First-principles data

Zn8BeAs6 [Cmm2], temperature: 300 / HSE06 / mean lattice thermal conductivity with one isotope of each element at 300 K by the Boltzmann equation in HSE06: 1.61 W/(m K) / share of the heat-carrying phonons' scattering that is by four-phonon collisions at 300 K by the Boltzmann equation in HSE06: 7.6 % / free path beyond which half of the heat is carried at 300 K by the Boltzmann equation in HSE06: 33.7 nm